ordered InSbSe₀.₅S₀.₅Te₂ [Cm]; optB88-vdW (remark: doubtful: it includes the strain energy of another functional's geometry); energy of formation -0.28 eV/atom